Simulation summary

Within r²SCAN, MnCoGa (space group I4mm) (species: O2) is found to have a negative of the reaction energy for O₂ uptake of 6.88 eV per molecule and a first-step O₂ uptake by mass of 6.5 %.
Within r²SCAN, Mn₃Nb₈O₁₆ (space group Pmna) (species: O2) is found to have a negative of the reaction energy for O₂ uptake of 7.71 eV per molecule and a first-step O₂ uptake by mass of 6.9 %.